First-principles data

crystal  space group  method  remark  energy of mixing ΔE_mix (reference states: CoAl and PtAl, both in space group Pm3̄m) [meV per atom]
CoPtAl2  P4/mmm  PET-OMat-S (machine-learned potential)  doubtful: the cell and its end members may not have kept one structure  9.591